First-principles data

1. CaCrRh2 (space group #123), at 12 GPa: DFT-PBEsol net magnetic moment 0.47 μB/atom